First-principles data

We ran PBEsol+DMFT on a (110)-oriented TiNiSb surface in F-43m (6.2-Å-thick slab) and found that its γ is 10.932 mJ/(mol K²).
When NbWSe2Te2 in P-6m2 is calculated with PBEsol+DMFT, the γ is 21.780 mJ/(mol K²).
We ran PBEsol+DMFT on TiIr2 in Cmmm and found that its γ is 4.245 mJ/(mol K²).
When Zr2TiV3N8 in Cm is calculated with PBEsol+DMFT, the γ is 10.01 mJ/(mol K²).
When TaTiSi4 in F222 (m/n superlattice, m = 1, n = 1) is calculated with PBEsol+DMFT, the γ is 3.402 mJ/(mol K²).
We ran PBEsol+DMFT on Ti2ZnPb in P4/mmm and found that its γ is 10.996 mJ/(mol K²).
We ran PBEsol+DMFT on CrPt in Pmma (-3% biaxial strain in the (001) plane) and found that its γ is 17.512 mJ/(mol K²).
We ran PBEsol+DMFT on W3TaRh2 in Fmm2 and found that its γ is 14.700 mJ/(mol K²).
When ordered Ta0.5Nb0.5Au5 in C2/m is calculated with PBEsol+DMFT, the γ is 16.482 mJ/(mol K²).
When VFeSb in P63/mmc is calculated with PBEsol+DMFT, the γ is 17.949 mJ/(mol K²).
When Ti3Co2Ga3 in P-62m is calculated with PBEsol+DMFT, the γ is 11.128 mJ/(mol K²).
When Hf2RhAu3 in P4mm is calculated with PBEsol+DMFT, the γ is 6.828 mJ/(mol K²).
We ran PBEsol+DMFT on Ni2As in Fm-3m and found that its γ is 7.557 mJ/(mol K²).
We ran PBEsol+DMFT on Co8Sn in I4/mmm and found that its γ is 159.39 mJ/(mol K²).
We ran PBEsol+DMFT on Zr2Ru3IrSi3 in Amm2 and found that its γ is 12.006 mJ/(mol K²).
We ran PBEsol+DMFT on a (100)-oriented Co3Ni surface in I4/mmm (7.0-Å-thick slab) and found that its γ is 76.52 mJ/(mol K²).